First-principles data

InGa5Sb6 (space group P3m1), neutral Ga vacancy (site 5 of 5), 36-atom cell by DFT (r2SCAN) => average outward relaxation of the first-neighbor shell around the defect -0.268 Å, largest host-atom relaxation distance 0.287 Å
monoclinic WTaO$_{4}$ (space group Cm, no. 8) by optB88-vdW (remark: doubtful: it includes the strain energy of another functional's geometry) => ΔH$_{f}$ -2.37 eV atom⁻¹
monoclinic Au$_{5}$Cu (space group C2/m, no. 12) by DFT-PBEsol => volume per atom 16.1 Å^3/atom
triclinic K$_{2}$Mn(SeO$_{4}$)$_{2}$·2H$_{2}$O (space group P$\bar{1}$, no. 2) by r2SCAN+U => band-gap shift per unit pressure -14.8 meV/GPa, theoretical band-gap deformation potential dE_g/d ln V 0.42 eV, theoretical volume deformation potential of the minimum direct band gap 0.37 eV, d ln M/d ln V 0.01, hydrostatic bulk modulus 28.5 GPa
cubic AgCuLaCa (space group F$\bar{4}$3m, no. 216) by DFT (r2SCAN) => elastic tensor component C$_{11}$ 76.0 GPa, elastic tensor component C$_{12}$ 38.4 GPa, elastic tensor component C$_{44}$ 23.5 GPa
monoclinic PdBaCsO$_{3}$ (space group C2/m, no. 12) by DFT (r2SCAN) => conduction-band effective mass 4.30 m_e
orthorhombic PtMo (space group Pmma, no. 51) by r2SCAN+SOC => theoretical band gap 0.00 eV
rhombohedral NbInF$_{6}$ (space group R$\bar{3}$m, no. 166) by DFT (r2SCAN) => convex hull distance ΔE$_{hull}$ 10 meV atom⁻¹, cohesive energy of the solid 4.78 eV atom⁻¹, mass density 3.97 g/cm^3
orthopyroxene MgGeO$_{3}$, Ge-on-Mg antisite defect (Ge$_\text{Mg}$), 8c (0.15, 0.12, 0.16) by r2SCAN with HSE06 band edges (remark: further charges may be stable) => zero-phonon line (ZPL) for hole capture at q = 0 3.43 eV, structural relaxation energy after a defect of charge 0 captures a hole 1.23 eV, average phonon energy for hole capture in charge state 0 66 meV, lower limit on the Huang–Rhys factor for hole capture by a center of charge 0 18.7, crossing-point barrier for nonradiative multiphonon hole capture by the center in charge state 0 0.98 eV, peak photon energy emitted if hole capture by the 0 charge state is radiative 2.20 eV
tetragonal ordered Hg$_{0.5}$Cd$_{0.5}$Se (space group P$\bar{4}$m2, no. 115) by r2SCAN+rVV10 => vibrational contribution to the free energy at 50 K 18 meV atom⁻¹, vibrational contribution to the free energy at 100 K 9 meV atom⁻¹, vibrational contribution to the free energy at 200 K -23 meV atom⁻¹, vibrational contribution to the free energy at 298 K -66 meV atom⁻¹, vibrational contribution to the free energy at 600 K -244 meV atom⁻¹, vibrational contribution to the free energy at 1000 K -539 meV atom⁻¹
trigonal V$_{2}$URbO$_{8}$ (space group P$\bar{3}$m1, no. 164) by r2SCAN+U => average Bader volume of Rb 27.5 Å3, average Bader volume of U 15.7 Å3, average Bader volume of V 7.9 Å3, average Bader volume of O 19.0 Å3
orthorhombic Al$_{5}$Rh$_{3}$ (space group Cmmm, no. 65) by DFT (r2SCAN) => CIELAB lightness 73, CIELAB a* (+ red, − green) 1, CIELAB yellow-blue coordinate b* 1, CIE 1976 a,b chroma 1
Sr6ZrO8 (space group Fm-3m), at 300 K by DFT (r2SCAN) => 50% quantile of the κ$_{L}$-weighted phonon frequency distribution for a 100 nm grain size 81 cm⁻¹, 90% quantile of the κ$_{L}$-weighted phonon frequency distribution for a 100 nm grain size 211 cm⁻¹
rhombohedral Pd$_{3}$FeHfSc$_{3}$Sb$_{4}$ (space group R3m, no. 160), double counting: fixed, bands: pbesol, kelvin: 600 by PBEsol+DMFT at 600 K with a fixed double counting => relative DMFT spectral weight of the magnetic ions at the poorer gap edge (taken as 0 for no gap or a gap set by a wide band) 0.00 %
tetragonal Al$_{2}$PtMo (space group P4/mmm, no. 123), under biaxial strain of -1% in the (001) plane by rev-vdW-DF2 => lowest q = 0 optical phonon frequency ν$_{opt}$ (minus sign if imaginary) 110.2 cm⁻¹
ZnO(11$\bar{2}$0) [P6$_{3}$mc] deposited on BaCO$_{3}$(101) [Pnma], lattice match 2 by r2SCAN+rVV10 => work of separation (WoS) 0.714 J/m^2, shortest nearest-neighbor distance across the interface 1.97 Å, interface dipole potential step ΔV 1.26 eV
V2NP (space group P63/mmc) by optB88-vdW => D(E) averaged from about 0.2 eV below to about 0.2 eV above E$_{F}$ 0.714 states/eV per atom
monoclinic AsTe$_{2}$ (space group C2/m, no. 12) by HSE12s => volume per atom 28.8 Å^3/atom
Al(111) [Fm$\bar{3}$m] deposited on TaRu(101) [P4/mmm] by r2SCAN+rVV10 => work of separation (WoS) 3.62 J/m^2, shortest nearest-neighbor distance across the interface 2.45 Å, CPD -0.558 eV
tetragonal YPO$_{4}$, Ca at the Y position (Ca$_\text{Y}$) by r2SCAN with HSE06 band edges (remark: further charges may be stable) => emission FWHM at room temperature for electron capture in charge state 0 0.77 eV
Fm-3m TaN(100) on P-4m2 HgCdTe2(001) [zincblende (100)] by r2SCAN+rVV10 => shortest nearest-neighbor distance across the interface 2.85 Å, interface dipole potential step ΔV -1.02 eV
Y2RhAu3Al4 (space group P-4m2) by DFT (r2SCAN) => elastic tensor component C$_{11}$ 158 GPa, elastic tensor component C$_{12}$ 73.0 GPa, elastic tensor component C$_{13}$ 104 GPa, elastic tensor component C$_{33}$ 168 GPa, elastic tensor component C$_{44}$ 53.8 GPa, elastic tensor component C$_{66}$ 26.8 GPa
orthorhombic Sc$_{2}$S$_{3}$ (space group Fddd, no. 70), Cu at the Sc position (Cu$_\text{Sc}$) by r2SCAN, against HSE06's band edges => donor depth below E$_{c}$ 1.84 eV, energy of the defect's acceptor level (E$_{VBM}$ = 0) 0.68 eV, deepest defect level measured from the nearest band edge 0.68 eV, defect emission peak energy 0.92 eV, classical capture barrier height in the configuration coordinate diagram 0.54 eV
YMgGa (space group P-62m) by DFT (r2SCAN) => CIELAB lightness 82, CIELAB a* (+ red, − green) -3, CIELAB yellow-blue coordinate b* 3, CIE 1976 a,b chroma 4